Simulation summary

Cs2BaMgI2Br4 (I4/mmm) by r2SCAN -> electron effective mass 0.32 m_0